DFT results

121Sb Mössbauer spectroscopy of Pd8Ga2Sb (palladium gallium antimonide) (space group No. 12) was studied in DFT-r2SCAN, where its Sb isomer shift relative to InSb equals 1.56 mm/s, its quadrupolar coupling constant at the Sb nucleus equals 4.47 mm/s, its EFG Vzz (Sb) equals -10.2 ×10²¹ V/m² and its asymmetry parameter of the electric field gradient at Sb equals 0.32.
Within DFT-r2SCAN, 121Sb Mössbauer spectroscopy of Ba2Rh4Sn3Sb (barium rhodium tin antimonide) (space group No. 115) is found to have a Sb isomer shift relative to InSb of 1.04 mm/s, a quadrupolar coupling constant at the Sb nucleus of 6.79 mm/s, an EFG Vzz (Sb) of -15.5 ×10²¹ V/m² and an asymmetry parameter of the electric field gradient at Sb of 0.00.
Within r²SCAN+rVV10, the 121Sb Mössbauer spectrum of C8H9F8N4NiSb (space group P4/nmm) is found to have a Sb isomer shift relative to InSb of 9.86 mm/s, a quadrupolar coupling constant at the Sb nucleus of 1.82 mm/s, an EFG Vzz (Sb) of -4.15 ×10²¹ V/m² and an asymmetry parameter of the electric field gradient at Sb of 0.00.
121Sb Mössbauer spectroscopy of Ge2 S3 Sb1 Sc6 (space group No. 12) was studied in DFT-r2SCAN, where its Sb isomer shift relative to InSb equals 1.34 mm/s, its quadrupolar coupling constant at the Sb nucleus equals -0.86 mm/s, its EFG Vzz (Sb) equals 1.96 ×10²¹ V/m² and its asymmetry parameter of the electric field gradient at Sb equals 0.69.
121Sb Mössbauer spectroscopy of Ge1 Sb1 Sc4 Se2 (space group No. 10) was studied in DFT-r2SCAN, where its Sb isomer shift relative to InSb equals 1.44 mm/s, its quadrupolar coupling constant at the Sb nucleus equals 0.51 mm/s, its EFG Vzz (Sb) equals -1.17 ×10²¹ V/m² and its asymmetry parameter of the electric field gradient at Sb equals 0.63.
The 121Sb Mössbauer spectrum of Zr6NiSb2 (space group P-62m) was studied in DFT-r2SCAN, where its Sb isomer shift relative to InSb equals 2.12 mm/s, its quadrupolar coupling constant at the Sb nucleus equals -0.75 mm/s, its EFG Vzz (Sb) equals 1.70 ×10²¹ V/m² and its asymmetry parameter of the electric field gradient at Sb equals 0.00.
121Sb Mössbauer spectroscopy of Ga1 S3 Sb1 (space group No. 14) was studied in r²SCAN+rVV10, where its Sb isomer shift relative to InSb equals -5.18 mm/s, its quadrupolar coupling constant at the Sb nucleus equals 10.73 mm/s, its EFG Vzz (Sb) equals -24.5 ×10²¹ V/m² and its asymmetry parameter of the electric field gradient at Sb equals 0.47.
121Sb Mössbauer spectroscopy of Zr5Ga2Sb (zirconium gallium antimonide) (space group No. 140) was studied in DFT-r2SCAN, where its Sb isomer shift relative to InSb equals 2.37 mm/s, its quadrupolar coupling constant at the Sb nucleus equals -1.28 mm/s, its EFG Vzz (Sb) equals 2.92 ×10²¹ V/m² and its asymmetry parameter of the electric field gradient at Sb equals 0.00.